First-principles data

orthorhombic ordered Sr1.5Ca1.5Zn2 (Amm2) by r²SCAN => daylight transmission at 10 nm thickness 51 %, width of the hyperbolic region 0.00 eV, mean interband ε″ (800–2500 nm) 37
TiIrO4 (Cmmm) by r²SCAN => daylight transmission at 10 nm thickness 56 %, width of the hyperbolic region 0.07 eV, mean interband ε″ (800–2500 nm) 4.5
tetragonal MgSc4S5 (I4/m) by r²SCAN => daylight transmission at 10 nm thickness 81 %, width of the hyperbolic region 0.00 eV, mean interband ε″ (800–2500 nm) 21
monoclinic ordered ScHf0.5Zr1.5N3 (C2/m) by r²SCAN => daylight transmission at 10 nm thickness 81 %, width of the hyperbolic region 0.00 eV, mean interband ε″ (800–2500 nm) 13
rhombohedral ErHCl (R-3m) by r²SCAN+rVV10 => daylight transmission at 10 nm thickness 49 %, width of the hyperbolic region 0.23 eV, mean interband ε″ (800–2500 nm) 4.6
rhombohedral SrYS2 (R-3m) by r²SCAN => daylight transmission at 10 nm thickness 90 %, width of the hyperbolic region 0.00 eV, mean interband ε″ (800–2500 nm) 3.6
monoclinic LaY2HfN4 (P2/m) by r²SCAN => daylight transmission at 10 nm thickness 79 %, width of the hyperbolic region 0.00 eV, mean interband ε″ (800–2500 nm) 0.86
Ba2Ti2O5 (Pmmm) by r²SCAN+U => daylight transmission at 10 nm thickness 86 %, width of the hyperbolic region 0.23 eV, mean interband ε″ (800–2500 nm) 2.4
Ca2S (R-3m) by r²SCAN+rVV10 => daylight transmission at 10 nm thickness 85 %, width of the hyperbolic region 0.51 eV, mean interband ε″ (800–2500 nm) 11
orthorhombic Sc3CSe2 (Immm) by r²SCAN => daylight transmission at 10 nm thickness 47 %, width of the hyperbolic region 0.38 eV, mean interband ε″ (800–2500 nm) 1.6